- LaB2N3 (space group P6/mmm, no. 191): r²SCAN magnetic moment per formula unit 0.00 μB
- Ni2Cu (space group P2/m, no. 10): r²SCAN (remark: another spin order may be lower) net magnetic moment 1.10 μB per formula unit
- LiSrSb (space group Pnma, no. 62): HSE06+D3 net moment 0.00 μB per formula unit
- Fe4Ni2ZnGa (space group P-4m2, no. 115): PBEsol (remark: another spin order may be lower) net magnetic moment 9.33 μB per formula unit